rMS-RPBEl gives tetragonal Mg$_3$PbSe$_4$ (I$\bar{4}$2m, #121) a hole mass (harmonic mean over directions) of 0.984 m_e.